tetragonal CaMg$_2$Ni$_2$ [I4/mmm, no. 139]; hybrid DFT (HSE06); bulk elastic modulus 59 GPa
orthorhombic Mg$_5$In$_6$Al [Immm, no. 71]; DFT (r2SCAN); bulk elastic modulus 48 GPa
orthorhombic FeAlTiO$_5$ [Cmc2$_1$, no. 36]; r2SCAN+U; bulk elastic modulus 201 GPa
BaB12H12 [P31c]; DFT (r2SCAN); bulk elastic modulus 18 GPa